First-principles data

r2SCAN+rVV10 predicts that Cs$_2$SbAs$_2$ (C2/m) has a field gradient Vzz at As of -29.63 10²¹ V/m², an asymmetry η of the gradient at As of 0.45, a quadrupole resonance frequency of ⁷⁵As of 115.15 MHz and a quadrupole coupling of ⁷⁵As of 222.83 MHz.